ZnRh2Ba [R-3m, no. 166] by PBEsol → cell volume V (hexagonal axes, 12 atoms) 275.0 Å³
V4C3N [R-3m, no. 166] by r2SCAN → cell volume V (hexagonal axes, Z = 3) 211.4 Å³